Computed values

## Ru$_2$FeZr$_3$ [P4/mmm]
r2SCAN results
⟨q$_{Bader}$⟩(Zr): 1.45 e
⟨q$_{Bader}$⟩(Fe): -1.22 e
⟨q$_{Bader}$⟩(Ru): -1.57 e

## Al$_2$B [P$\bar{3}$m1]
HSE06 results
volume per atom: 12.7 Å³ per atom